DFT results

compound  symmetry  theory  S_vib at 50 K [J/(mol K)]  S_vib at 100 K [J/(mol K)]  S_vib at 200 K [J/(mol K)]  S_vib at 298 K [J/(mol K)]  S_vib at 600 K [J/(mol K)]  S_vib at 1000 K [J/(mol K)]
GaAlP2  P-4m2  r²SCAN  6.0  23.2  60.8  91.6  155.2  204.8